DFT results

r2SCAN+rVV10 predicts that Ga$_4$RbGe [Pmn2$_1$] has a total magnetic moment per formula unit of 0.00 μB.

r2SCAN+rVV10 predicts that AlKSbH [P3m1] has a total magnetic moment of 0.00 μB per formula unit.

PBEsol predicts that LiLaPd6B [F-43m] has a net magnetic moment of 0.00 μB per formula unit.

r2SCAN gives Cu2TiSn [P63/mmc] a total magnetic moment of 0.00 μB/formula unit.

r2SCAN+rVV10 gives TiPb$_3$O$_6$ [Cmc2$_1$] a magnetic moment of 0.00 μB/formula unit.

r2SCAN predicts that MnPt2 [I41/amd] has a total magnetic moment of 0.00 μB/formula unit.

HSE06 predicts that CdNi4Mn7F24 [P312] has a total magnetic moment of 27.0 μB per formula unit.

r2SCAN predicts that Sc$_8$LaSr$_3$O$_{16}$ [Pm] has a magnetic moment per formula unit of 0.00 μB.